First-principles data

According to r2SCAN, V2NiCu [Pm] has a unit-cell volume (Z = 19) of 918.1 Å³.

According to r2SCAN+U, FeScTaO5 [P21/c] has a conventional cell volume (Z = 4) of 361.9 Å³.

At the PBEsol level, PdCo2 [Immm] shows a cell volume V of 71.60 Å³ and a number of formula units Z of 2.

According to HSE03, Zn5S4Se [R3m] has a unit cell volume (hexagonal axes, 30 atoms) of 618.8 Å³.